[DFT (LDA)] tetragonal rutile SnO2, ε_biax = +1% in the (100) plane: frequency of the lowest Γ-point optical mode (negative values denote imaginary frequencies) = 46.53 cm⁻¹
[optPBE-vdW] tetragonal Ti3Mo2Pt [P4/mmm, tetragonal]: frequency of the lowest Γ-point optical mode (negative values denote imaginary frequencies) = 63.00 cm⁻¹
[HISS] ZrRuCoGa [F-43m]: frequency of the lowest Γ-point optical mode (negative values denote imaginary frequencies) = 199.9 cm⁻¹
[MACE-MPA-0 (machine-learned potential)] tetragonal Pt2Si [I4/mmm, tetragonal], under uniaxial strain of -1% in the [001] direction: frequency of the lowest Γ-point optical mode (negative values denote imaginary frequencies) = 148.2 cm⁻¹
[PET-OMat-S (machine-learned potential)] monoclinic HfNb4 [C2/m, monoclinic]: frequency of the lowest Γ-point optical mode (negative values denote imaginary frequencies) = 68.11 cm⁻¹
[DFT-HSE06] tetragonal HfNb2N [P4/nmm, tetragonal]: frequency of the lowest Γ-point optical mode (negative values denote imaginary frequencies) = 75.37 cm⁻¹
[MACE-MPA-0+D3(BJ) (machine-learned potential)] antiperovskite Sr3SnO, under uniaxial strain of +0.8% in the [001] direction: frequency of the lowest Γ-point optical mode (negative values denote imaginary frequencies) = 77.73 cm⁻¹
[DFT-PBEsol] hexagonal TaMoPt6 [P-6m2, hexagonal]: frequency of the lowest Γ-point optical mode (negative values denote imaginary frequencies) = 79.07 cm⁻¹, ab-plane electron-phonon resistivity at 300 K = 21.66 μΩ-cm, 300 K lattice-scattering resistivity along c = 63.34 μΩ-cm, electron-phonon coupling constant λ = 0.312, electron mean free path at 300 K = 7.214 nm
[DFT-r2SCAN] tetragonal MoFeIr2 [I-4m2, tetragonal]: frequency of the lowest Γ-point optical mode (negative values denote imaginary frequencies) = 121.6 cm⁻¹
[DFT-PBEsol] trigonal KLaPbF6 [P3, trigonal]: frequency of the lowest Γ-point optical mode (negative values denote imaginary frequencies) = 17.30 cm⁻¹
[DFT-PBEsol] hexagonal FeGa2Si [P6_3/mmc, hexagonal], ε_biax = -2.4% in the (0001) plane: frequency of the lowest Γ-point optical mode (negative values denote imaginary frequencies) = 106.8 cm⁻¹
[DFT-PBEsol] tetragonal LaIr2Al2B [P4/mmm, tetragonal]: frequency of the lowest Γ-point optical mode (negative values denote imaginary frequencies) = -31.50 cm⁻¹